## NbCrPt6 (P-6m2)
MACE-MPA-0 (machine-learned potential) results
enthalpy of formation: -0.42 eV atom⁻¹

## triclinic potassium indium vanadium fluoride (K₂InVF₆) (P-1)
r2SCAN+U results
enthalpy of formation: -2.87 eV atom⁻¹